Computed values

CaRu3SnGe (P-6m2) by r2SCAN → density of states N(E) averaged over approximately EF ± 0.2 eV 0.823 states/eV per atom, spin polarization near EF -51.43 %, largest atomic spin magnetic moment 0.864 μ_B
ZrSc5AlAs2 (Amm2, orthorhombic) by HSE06 → density of states N(E) averaged over approximately EF ± 0.2 eV 0.619 states/eV per atom
hexagonal close-packed aluminum(10-11), film thickness 10.9 Å by r2SCAN → density of states N(E) averaged over approximately EF ± 0.2 eV 0.452 states/eV per atom
FeNi5 (Cmmm), +4.5% uniaxial strain along [001] by PBEsol → density of states N(E) averaged over approximately EF ± 0.2 eV 0.975 states/eV per atom, spin polarization near EF -66.19 %, largest atomic spin magnetic moment 2.785 μ_B, strain-induced change in total energy 12.16 meV per atom, longitudinal stress in uniaxial tension (+) or compression (−) 8.576 GPa
Pt5Ni4, (001) slab, ~8 Å thick ({210} of the parent cubic lattice), outermost Ni replaced by Ir by PBEsol → density of states N(E) averaged over approximately EF ± 0.2 eV 1.505 states/eV per atom, spin polarization near EF -19.01 %, largest atomic spin magnetic moment 0.658 μ_B
HfIr8(110) (I4/mmm, tetragonal), film thickness 11.6 Å by r2SCAN → density of states N(E) averaged over approximately EF ± 0.2 eV 1.241 states/eV per atom
MgYAlPb2 (P3m1, trigonal) by WC → density of states N(E) averaged over approximately EF ± 0.2 eV 0.210 states/eV per atom
V4Ni2P3(010) (Amm2, orthorhombic), film thickness 5.2 Å by PBEsol → density of states N(E) averaged over approximately EF ± 0.2 eV 0.897 states/eV per atom, spin polarization near EF 28.05 %, largest atomic spin magnetic moment 0.755 μ_B
MnPtS2 (R-3m, rhombohedral) by LDA → density of states N(E) averaged over approximately EF ± 0.2 eV 0.450 states/eV per atom, average Fermi velocity 3.945 10⁵ m/s, spin polarization near EF 38.61 %, largest atomic spin magnetic moment 1.750 μ_B, mL (most magnetic element) 0.020 μ_B
Sc4Au3In(11-20) (R-3m, rhombohedral), film thickness 9.6 Å by r2SCAN → density of states N(E) averaged over approximately EF ± 0.2 eV 0.623 states/eV per atom
Ag2CuIn (Imm2, orthorhombic) by HSE06 → density of states N(E) averaged over approximately EF ± 0.2 eV 0.253 states/eV per atom, average Fermi velocity 14.08 10⁵ m/s
Hf2TaRu(110) (P4/mmm, tetragonal), film thickness 11.3 Å by PBEsol → density of states N(E) averaged over approximately EF ± 0.2 eV 0.941 states/eV per atom
TiCuAl4 (Amm2, orthorhombic) by HSE06 → density of states N(E) averaged over approximately EF ± 0.2 eV 0.225 states/eV per atom
FeTi2Si2 (P4/mbm, tetragonal), constrained to the FeTi2Ge2 lattice by PBEsol → density of states N(E) averaged over approximately EF ± 0.2 eV 0.647 states/eV per atom, spin polarization near EF -5.07 %, largest atomic spin magnetic moment 1.268 μ_B, magnetocrystalline anisotropy energy E_MCA (positive favors an easy axis) -0.006 meV per atom, magnetocrystalline anisotropy energy per unit volume (positive values favor an easy axis) -0.067 MJ/m³, mL (most magnetic element) 0.028 μ_B
Co2PtNi8(100) (C2/m, monoclinic), film thickness 18.4 Å by r2SCAN → density of states N(E) averaged over approximately EF ± 0.2 eV 1.048 states/eV per atom, spin polarization near EF -72.83 %, largest atomic spin magnetic moment 2.187 μ_B
NiAu3 (P6_3/mmc, hexagonal) by r2SCAN → density of states N(E) averaged over approximately EF ± 0.2 eV 0.577 states/eV per atom, energy relative to the P4/mmm phase 53.75 meV per atom
TiW3N4 (P-6m2) by r²SCAN-L → density of states N(E) averaged over approximately EF ± 0.2 eV 0.391 states/eV per atom
TiWCu2Ge4 (P4mm, tetragonal) by HSE06 → density of states N(E) averaged over approximately EF ± 0.2 eV 0.216 states/eV per atom
Zr2Mo2CN3 (Cmmm, orthorhombic) by MS-B86bl → density of states N(E) averaged over approximately EF ± 0.2 eV 0.495 states/eV per atom
NiCu4Ag2In2 (C2/m) by vdW-DF-C09 → density of states N(E) averaged over approximately EF ± 0.2 eV 0.364 states/eV per atom
WAl8 (I4/mmm, tetragonal), +2% equibiaxial strain in (001) by r2SCAN → density of states N(E) averaged over approximately EF ± 0.2 eV 0.447 states/eV per atom, strain-induced change in total energy 6.460 meV per atom, mean in-plane stress (negative in compression) 2.916 GPa
MgCuNiIn (F-43m, cubic) by rSCAN → density of states N(E) averaged over approximately EF ± 0.2 eV 0.358 states/eV per atom, average Fermi velocity 9.086 10⁵ m/s
IrAl3 (P2/c, monoclinic) by HISS (remark: doubtful: differences from other cells or methods may come from unequal k-meshes, smearings or other settings) → density of states N(E) averaged over approximately EF ± 0.2 eV 0.221 states/eV per atom
Ti2VNi3 (R-3m, rhombohedral), constrained to the Zr2VNi3 lattice by r2SCAN → density of states N(E) averaged over approximately EF ± 0.2 eV 1.387 states/eV per atom
Cu3Co4Ru (Cm) by HSEsol → density of states N(E) averaged over approximately EF ± 0.2 eV 0.252 states/eV per atom, spin polarization near EF -4.71 %, largest atomic spin magnetic moment 2.158 μ_B
Cr6GaGe (Pm-3, cubic), +2.4% equibiaxial strain in (001) by r²SCAN-L → density of states N(E) averaged over approximately EF ± 0.2 eV 0.804 states/eV per atom
CdRhNiSn (F-43m, cubic) by r2SCAN → density of states N(E) averaged over approximately EF ± 0.2 eV 0.631 states/eV per atom, average Fermi velocity 5.409 10⁵ m/s
scandium monosilicide (Pnma, orthorhombic) by r2SCAN → density of states N(E) averaged over approximately EF ± 0.2 eV 0.459 states/eV per atom
SrNiSi2 (R3m, rhombohedral) by r2SCAN → density of states N(E) averaged over approximately EF ± 0.2 eV 0.307 states/eV per atom, average Fermi velocity 4.857 10⁵ m/s
Y3RhGa3Sn2, (10-10) slab, ~12 Å thick, indexed on the ordered crystal's axes, outermost Sn replaced by Ge by HSE12s → density of states N(E) averaged over approximately EF ± 0.2 eV 0.282 states/eV per atom
Co3Zn2Sn (P-3m1, trigonal) by PBEsol → density of states N(E) averaged over approximately EF ± 0.2 eV 0.466 states/eV per atom
VMo2W3 (P4/mmm, tetragonal), constrained to the VNb2W3 lattice by r²SCAN+SOC → density of states N(E) averaged over approximately EF ± 0.2 eV 0.445 states/eV per atom